Simulation summary

When RhCo3Ni2Ga6 [I4/mmm] (+3% biaxial strain in the (110) plane) is calculated with DFT (PBEsol), the spin polarization near E_F is -2.52 %, the maximum site-projected spin moment is 0.221 Bohr magnetons, the energy difference ΔE with respect to the unstrained lattice is 11.04 meV per atom and the average in-plane stress (tensile positive) is 4.693 GPa.
When Np2Pd2In(100) [No. 127] (7.5 Å film) is calculated with MGGAC (remark: not the ground state), the spin polarization near E_F is 3.81 % and the maximum site-projected spin moment is 4.115 Bohr magnetons.
We ran DFT-LDA on a substitutional Cu impurity at the Fe site (CuFe) in cubic perovskite strontium ferrate(IV) [No. 221] (1 in 8) (remark: doubtful) and found that its spin polarization near E_F is -19.48 %.
We ran DFT (PBEsol) on SrEu4Ag5 [P4/mmm] and found that its spin polarization near E_F is 50.75 %, its shear modulus (VRH average) is 18.58 GPa, its polycrystalline Young's modulus (Hill) is 48.51 GPa, its C11 is 58.78 GPa, its C12 is 33.37 GPa and its C13 is 33.15 GPa.